Computed values

compound, symmetry, case, functional, remark, result
γ-P3N5, Imm2, -, DFT (r2SCAN), -, vib. free energy (50 K) 121 meV atom⁻¹; vib. free energy (100 K) 121 meV atom⁻¹; vib. free energy (200 K) 118 meV atom⁻¹; vib. free energy (298 K) 112 meV atom⁻¹; vib. free energy (600 K) 67 meV atom⁻¹; vib. free energy (1000 K) -40 meV atom⁻¹
orthorhombic Mg2PdO4 (magnesium palladium oxide), "Imma, No. 74", at 600 K, DFT (r2SCAN), -, frequency below which phonons contribute 50% of κL 89 1/cm; frequency below which phonons contribute 90% of κL 218 1/cm
Cs2Cu3IrF12, R-3m, -, DFT (r2SCAN), -, V/N 16.1 Å3/atom
trigonal CrTeS, "P3m1, No. 156", -, r²SCAN+rVV10, -, 3d-projected local density of states at the Fermi level per eV per chromium atom 0.34; 5s-projected local density of states at the Fermi level per eV per tellurium atom 0.009; 5p-projected local density of states at the Fermi level per eV per tellurium atom 0.48; 3p-projected local density of states at the Fermi level per eV per sulfur atom 0.22
Ba2GeO4, C2/m, -, DFT (r2SCAN), -, area-averaged γ of the equilibrium crystal shape (ECS) 0.60 J m⁻²; relative area of the most exposed facet family in the Wulff construction 33 %; Wulff shape flatness 1.07; elongation of the equilibrium crystal habit 1.36; Wadell sphericity of the Wulff polyhedron 0.88; E_form (5 nm NP) -2.598 eV atom⁻¹
orthorhombic Na2PbUF8 (sodium lead uranium fluoride), "Pmmm, No. 47", -, r²SCAN+U, -, calculated bandgap energy 2.05 eV
"Y4C5(010) contact on BeSe(111)A, coincidence cell 2", -, -, r²SCAN+rVV10 with HSE06 band edges, this method failed a lab check: a barrier's change between two metals on one substrate, φBn 1.07 eV; φBp 2.27 eV
Mg2Pd8Ga, C2/m, -, DFT (r2SCAN), -, ε2 at 0.5 eV excluding the intraband (Drude) term 66; ε2 at 0.75 eV excluding the intraband (Drude) term 51; ε2 at 1 eV excluding the intraband (Drude) term 40; ε2 at 1.25 eV excluding the intraband (Drude) term 30; ε2 at 1.5 eV excluding the intraband (Drude) term 26; ε2 at 2 eV excluding the intraband (Drude) term 18
rhombohedral LiZnTiF7 (lithium zinc titanium fluoride), "R3, No. 146", -, DFT (r2SCAN), -, V/N 17.7 Å3/atom
triclinic C10H9Cl2N3O5, "P-1, No. 2", -, r²SCAN+rVV10, -, DOS effective mass md* of the conduction band 18 m_0; conduction-band effective DOS at 300 K 2e+21 cm^-3; ΔE to next CB 0.13 eV; valence-band hole effective mass 9.7 m_0; mh* (DOS) 9.5 m_0; Nv at 300 K 7.3e+20 cm^-3
AgCu2SbSe4, I-42m, "(001) surface, ending in half a plane of Cu over 2 Se", DFT (r2SCAN), -, "surface relaxation Δz of the outer Cu atoms (relative to the slab center, outward positive) -1.24 Å"
RbIrPoO6, P312, "(11-20) surface, 5.5 Å film", r²SCAN+rVV10, doubtful: it includes the strain energy of another functional's geometry, surface energy γ 0.50 J m⁻²